Simulation summary

With r²SCAN+D3(BJ), we obtain for Te in C2/c a cell volume of 2500 Å³ and a number of atoms in the cell of 64. With r²SCAN, we obtain for CaZnGe in P6₃/mmc a volume of the conventional unit cell (6 atoms) of 129.7 Å³.